| Compound | Symmetry | System | Functional | Result |
|---|---|---|---|---|
| K2Ca(CO3)2 | R-3m | holes | r²SCAN + spin-orbit coupling | S (300 K, doping 1e+18 cm⁻³) 642 μV K⁻¹; S (300 K, doping 1e+19 cm⁻³) 445 μV K⁻¹; S (300 K, doping 1e+20 cm⁻³) 251 μV K⁻¹; S (300 K, doping 1e+21 cm⁻³) 92 μV K⁻¹ |
| Ga3RhY3Si2 | P-62m, hexagonal | - | r2SCAN meta-GGA | Bader volume averaged over Y sites 15.4 Å^3; Bader volume averaged over Rh sites 22.0 Å^3; Bader volume averaged over Ga sites 17.7 Å^3; Bader volume averaged over Si sites 25.1 Å^3 |
| TiP2S6 | Fdd2, orthorhombic | - | r2SCAN meta-GGA | static dielectric constant 9.3 |
| YNiSi | P-6m2 | - | r2SCAN meta-GGA | calculated E_gap 0.00 eV |
| U3ZnRb2S8 | R3m, rhombohedral | - | r²SCAN+rVV10 | hole effective mass m_h* in the (001) plane 27 m0 |
| MgInVCl6 | C2 | - | r²SCAN+U+rVV10 shifted to the HSE06 gap | calculated excess of the optical onset over the energy gap 0.21 eV; photon energy at which the direct absorption coefficient reaches 10 μm⁻¹ 1.99 eV; direct absorption coefficient at 589 nm 16 per μm; ideal solar cell efficiency for a 0.5 μm thick absorber with direct absorption only 20.6 % |
| RbAcPd2H6 | C2/c | - | r2SCAN meta-GGA | energy above the convex hull 61 meV atom⁻¹; E_coh 3.05 eV/atom; crystal density 5.15 g/cm^3; formation enthalpy with spin-orbit coupling -0.400 eV/atom |
| Pb3Zr5P | P63/mcm, hexagonal | - | r2SCAN meta-GGA | R(450 nm) 44 %; R(550 nm) 51 %; R(633 nm) 52 %; R(650 nm) 53 % |